Computed values

Q: What does HSEsol give for B1 CdS?
A: The volume of the unit cell is 156.6 Å³ and the number of atoms in the cell is 8.

Task: estimate the PBEsol result for V₂Pt₃Pd in Pmm2.
Answer: volume of the conventional unit cell (6 atoms) 84.51 Å³ and volume per atom 14.09 Å³

Task: estimate the PBEsol result for ScLuAl₂Se₆ in P2₁/c.
Answer: cell volume 453.0 Å³ and number of atoms in the cell 20

Task: estimate the PBEsol result for In2Se in Fmm2.
Answer: cell volume V 312.7 Å³ and number of formula units Z 4

Task: estimate the r2SCAN+U result for La₂FeAlO₆ in P2₁/c.
Answer: unit cell volume (Z = 2) 231.0 Å³

Q: What does PBEsol give for ZrNbC₂ in P4/mmm?
A: The cell volume V (Z = 1) is 47.19 Å³ and the volume per atom is 11.80 Å³.

Q: What does PBE give for LuPt₂ in P6₃/mmc?
A: The volume of the conventional unit cell (Z = 2) is 110.7 Å³.

Q: What does HSE06 give for Rb₃AuBr₂ in Immm?
A: The cell volume (Z = 2) is 521.3 Å³.

Task: estimate the r2SCAN+rVV10 result for GaTeH in P-1.
Answer: unit cell volume 152.5 Å³, number of formula units Z 2 and volume per atom 25.42 Å³

Task: estimate the WC result for CdHgZn₂Se₄ in Pm.
Answer: cell volume V (8 atoms) 201.8 Å³ and volume per atom 25.23 Å³

Q: What does r2SCAN+rVV10 give for SbTe₂ in C2/m?
A: The conventional cell volume is 818.2 Å³ and the number of atoms in the cell is 24.

Q: What does HSE06 give for CsSrThF7 in Amm2?
A: The unit cell volume is 427.4 Å³ and the number of formula units Z is 2.